Calculated properties

formula; space group; theory; formation enthalpy [eV per atom]
W2Mo5Tc4RuAl2; P4/mmm; PBEsol; -0.16